{"compound": "hexagonal In3Ho5", "space_group": "P63/mcm", "method": "r²SCAN", "PDOS(E_F) of holmium 5d orbitals per eV per atom of Ho": 1.19, "PDOS(E_F) of indium 5s orbitals per eV per atom of In": 0.026, "PDOS(E_F) of indium 5p orbitals per eV per atom of In": 0.94}
{"compound": "monoclinic V4Ba3O13", "space_group": "C2/c", "method": "r²SCAN+D3", "formation energy [eV/atom]": -2.95}
{"compound": "trigonal BiYTeO6", "space_group": "P-31c", "method": "r²SCAN", "B/G": 2.15, "longitudinal sound velocity [km/s]": 5.56, "transverse acoustic velocity [km/s]": 2.98, "v_m [km/s]": 3.33, "Θ_D [K]": 408, "minimum lattice thermal conductivity [W m-1 K-1]": 1.1}
{"compound": "delta′-niobium mononitride", "system": "hole-type charge carriers", "method": "r²SCAN + SOC", "remark": "The undoped crystal's own electrons and holes change the coefficient by 10 μV/K or more up to 10²¹ per cm³ at 300 K, up to 10²¹ at 600 K and up to 10²¹ at 900 K, and the second set's often at heavier doping and lower temperature too. Those values hang on the overlap, and on giving electrons and holes the same relaxation time. r2SCAN can close a real gap. HSE06 gives these bands no gap", "thermopower S with 1e+18 carriers/cm³ at 900 K [μV/K]": 17, "thermopower S with 1e+19 carriers/cm³ at 900 K [μV/K]": 17, "thermopower S with 1e+20 carriers/cm³ at 900 K [μV/K]": 18, "thermopower S with 1e+21 carriers/cm³ at 900 K [μV/K]": 20}
{"compound": "Ba3Pd7Ga2", "space_group": "R-3m", "method": "r²SCAN", "real part of the dielectric function at 633 nm": 1.7, "imaginary dielectric function ε_2(633 nm)": 17}
{"compound": "VRh3 on SiGe(110)", "method": "r²SCAN with HSE06 band edges", "remark": "this method failed its lab check", "electron Schottky barrier [eV]": 0.78, "hole Schottky barrier [eV]": 0.26}
{"compound": "LaPtGe2", "space_group": "Immm", "system": "(010) surface", "method": "r²SCAN", "WF [eV]": 2.34}
{"compound": "tetragonal Ru2SrBGe2", "space_group": "P4/mmm", "method": "PET-OMAD-S (machine-learned potential)", "G_Hill [GPa]": 92.77, "aggregate Young's modulus Y (VRH) [GPa]": 223.4, "second-order elastic constant C11 [GPa]": 334.1, "second-order elastic constant C12 [GPa]": 76.61, "second-order elastic constant C13 [GPa]": 39.15, "second-order elastic constant C33 [GPa]": 199.4}